DFT (r2SCAN) predicts that ZrO5S (space group #62) has a formation energy relative to the convex hull of 4 meV/atom, an E_coh of 5.67 eV atom⁻¹ and a volumetric mass density of 2.99 g/cc.
r²SCAN+rVV10 predicts that InZnKSe3 (space group #11) has a formation energy relative to the convex hull of 57 meV/atom, an E_coh of 3.18 eV atom⁻¹ and a volumetric mass density of 4.70 g/cc.